Calculated properties

Crystal	Space group	Case	Method	Remark	Result
Hf3ZrC4	Pm-3m	-	DFT (r2SCAN)	-	reflectance at a wavelength of 450 nm 39 %; reflectance at a wavelength of 550 nm 43 %; reflectance at a wavelength of 633 nm 46 %; reflectance at a wavelength of 650 nm 46 %
L12 VNi$_3$	-	-	r2SCAN+rVV10	-	net spin moment 0.27 μB per atom
BaMg$_3$TiN$_4$	Cm	holes in the valence band	r2SCAN+SOC	-	Seebeck coefficient at 900 K and a carrier concentration of 1e+18 cm⁻³ 815 uV/K; Seebeck coefficient at 900 K and a carrier concentration of 1e+19 cm⁻³ 617 uV/K; Seebeck coefficient at 900 K and a carrier concentration of 1e+20 cm⁻³ 419 uV/K; Seebeck coefficient at 900 K and a carrier concentration of 1e+21 cm⁻³ 228 uV/K
Pt$_3$P$_7$	Pca2$_1$	-	r2SCAN+rVV10	-	V/N 16.2 Å³ per atom
SrAs$_2$O$_6$	P-31m	-	DFT (r2SCAN)	-	modulus of rigidity 66 GPa; E-modulus 168 GPa
LiInSnP2S	Pca21	-	G0W0 from r2SCAN	-	calculated minimum direct gap minus fundamental gap from G0W0, excluding exciton binding 0.00 eV
Ni$_2$GeO$_6$	C2/m	-	r2SCAN+rVV10	-	CBM effective mass 1.36 m_0
Dy4FeGa12	Im-3m	-	DFT (r2SCAN)	-	bulk modulus B$_0$ 84 GPa
Cs2PbBrI3	Immm	-0.8% biaxial strain in the (001) plane	DFT (r2SCAN)	-	V/N 51.0 Å³ per atom
Co$_2$FeAl(100) on rhombohedral CuAlO$_2$(01-12)	-	-	r2SCAN+rVV10	this method failed a lab check: work of separation	work of separation 1.73 J/m²
Mg$_{30}$CdZnO$_{32}$	P4/mmm	-	DFT (r2SCAN)	-	highest longitudinal-optic (LO) polar mode frequency 713 1/cm
Cd$_3$HgZn$_2$Te$_6$	P3m1	external pressure of 0.5 GPa	Stillinger-Weber (force field)	-	lowest zone-center optical phonon frequency (negative if imaginary) 22.88 1/cm